DFT results

Compound & Symmetry & Method & Cell volume V (8 atoms) [Å³] \\
\hline
LiAg2NpSe4 & P2/m & DFT-r2SCAN & 180.1 \\